Simulation summary

When YIr3Al2 (P6/mmm) is calculated with PET-OMat-S (machine-learned potential), the cell volume (6 atoms) is 102.9 Å³.

When rhombohedral At2FLa (R3m, No. 160) is calculated with PET-MAD-S 1.6+D3(BJ) (machine-learned potential), the cell volume (hexagonal axes, 12 atoms) is 388.6 Å³.